Computed values

When CoSmGe in P4/nmm is calculated with PET-OMat-S (machine-learned potential), the lowest optical phonon at the zone centre (negative if imaginary) is 93.29 cm⁻¹.
We ran r2SCAN+rVV10 on Ag<sub>2</sub>CaSrCl<sub>6</sub> in R3 and found that its nearest neighbours (Ag–Cl) is 2.67 Å, its nearest neighbours (Ca–Cl) is 2.72 Å and its nearest neighbours (Sr–Cl) is 2.85 Å.